DFT results

Calculations on a Sr–Ca defect pair (Sr_Hf–Ca_Hf) in monoclinic HfO₂ (space group P2₁/c, no. 14) with DFT (r2SCAN) yield an energy of the lowest-lying structure found with net charge -4 and pair distance 4.54 Å, referenced to the closest pair of -0.27 eV.